{"compound": "monoclinic LiCaLaTeO₆", "space_group": "Pc", "method": "r²SCAN+U, scaled to measurement", "Eem(Mn²⁺) from r²SCAN+U [eV]": 2.09}